First-principles data

[DFT-r2SCAN] SnGa5TlTa22C16 (space group P3m1): net moment = 0.00 μB/formula unit
[DFT-r2SCAN] HfPa3Li4Se8 (space group R-3m): total magnetization per formula unit = 0.00 Bohr magnetons
[DFT-HSE06] AuGaO2 (space group R-3m): net moment = 0.00 μB/formula unit
[DFT-r2SCAN] Mn2SbTe (space group I-42d): total magnetic moment per formula unit = 9.0 μB
[r2SCAN+D4] orthorhombic GeS (space group Pnma): magnetic moment = 0.00 μB/formula unit
[DFT-r2SCAN] Ta4HfLu3Ba8O24 (space group Pm-3m): magnetic moment per formula unit = 0.00 μB
[DFT-PBE] HfFe6Ge6-type Sn6Mn6Lu (remark: other calculations of this phase find no net moment): magnetic moment = 12.82 μB per formula unit
[DFT-PBE] NiDyGe2 (space group Immm) (remark: 4f moments left out): total magnetic moment = 0.00 μB/formula unit
[DFT-r2SCAN] Cr3Ge (space group Fm-3m) (remark: another spin order may be lower): net moment per formula unit = 2.0 μB
[DFT-r2SCAN] YCo2Ag (space group P4/mmm) (remark: doubtful: it relaxed to a cell whose proportions differ from the given one's by over 8%; another spin order may be lower): total spin moment per formula unit = 2.27 μB
[optPBE-vdW] IrRuMoO6 (space group P3m1) (remark: another spin order may be lower): magnetic moment per formula unit = 1.88 μB
[DFT-r2SCAN] Ru2YGe2 (space group I4/mmm): magnetic moment per formula unit = 0.00 μB
[DFT-r2SCAN] Ni2TlS2 (space group I4/mmm): magnetic moment per formula unit = 0.00 μB
[r2SCAN+U] Ta2CuO6 (space group C2/m): magnetic moment = 0.00 μB/formula unit
[r2SCAN+D4] S2Cl2·H2O (space group P21): magnetic moment = 0.00 μB per formula unit
[DFT-r2SCAN] Si31P (space group I-43m): magnetic moment per formula unit = 0.00 μB